| Compound | Space group | System | Method | Longest distance from S to its first shell of neighbours [Å] | Mean transverse strain [%] |
|---|---|---|---|---|---|
| monoclinic As5S3SbSe6 | No. 8 | -3% uniaxial strain along [100] | r2SCAN+D3(BJ) | 2.969 | 1.129 |